DFT results

We ran BLYP on the (11-20) surface of Ag3Al (space group P-6m2) (8.7 Å film) and found that its N(E) within ~0.2 eV of E$_{F}$ is 0.314 states/eV per atom. We ran SCAN on SrLaPt$_{2}$As$_{2}$ (space group P-3m1) and found that its N(E) within ~0.2 eV of E$_{F}$ is 0.324 states/eV per atom. When La2Sn2Ge (space group Cmcm) is calculated with MS1, the N(E) within ~0.2 eV of E$_{F}$ is 0.702 states/eV per atom. When Hf$_{3}$Sn (space group P6$_{3}$/mmc) is calculated with PBEsol+SOC, the N(E) within ~0.2 eV of E$_{F}$ is 0.755 states/eV per atom.